Calculated properties

We ran r2SCAN+U+rVV10 on Ti$_2$VO$_6$ (P4$_2$/mnm, tetragonal) and found that its cell volume (Z = 2) is 183.2 Å³.

We ran r2SCAN on Ti$_4$In$_3$ (P6$_3$/m, hexagonal) and found that its cell volume is 269.2 Å³ and its number of formula units Z is 2.

When BiVO$_4$ (Cmmm, orthorhombic) is calculated with SevenNet-l3i5 (machine-learned potential), the cell volume is 155.1 Å³, the number of formula units Z is 2 and the volume per atom is 12.93 Å³.

We ran SevenNet-0 (machine-learned potential) on Cd$_3$ZnS$_3$Te (Pm, monoclinic) and found that its cell volume (8 atoms) is 215.5 Å³.

We ran HSE06 on TeSO$_4$ (Cc, monoclinic) and found that its cell volume (Z = 4) is 374.2 Å³.

We ran r2SCAN on Au$_2$HgSiSTe$_3$ (Cm, monoclinic) and found that its cell volume (16 atoms) is 457.9 Å³.

When C15 Laves phase BaRh$_2$ is calculated with r2SCAN, the cell volume (24 atoms) is 485.3 Å³.

When ZnSb2 (P212121) is calculated with r2SCAN+rVV10, the cell volume is 319.1 Å³, the number of formula units Z is 4 and the volume per atom is 26.59 Å³.

We ran LAK on RuIrGeSi (P4mm, tetragonal) and found that its cell volume is 55.43 Å³ and its number of atoms in the cell is 4.

We ran r2SCAN on NbCr$_2$C$_2$ (R$\bar{3}$m, rhombohedral) and found that its cell volume (hexagonal axes, 15 atoms) is 157.4 Å³.

When SrNiAs (P6$_3$/mmc, hexagonal) is calculated with r2SCAN, the cell volume is 129.2 Å³ and the number of atoms in the cell is 6.

When Zr$_2$Ir$_2$Al (Immm, orthorhombic) is calculated with r2SCAN, the cell volume (10 atoms) is 180.6 Å³ and the volume per atom is 18.06 Å³.